r2SCAN with HSE06 band edges gives H_i in monoclinic YCuSe2 (space group #12) a no-phonon line energy for hole trapping by the defect in charge state 0 of 1.04 eV and a relaxation energy E_rel (hole capture, initial charge 0) of 0.84 eV.